DFT results

K3Si(NO3)F6 (P6_3/mmc) by r²SCAN => mean longitudinal polar phonon 36 meV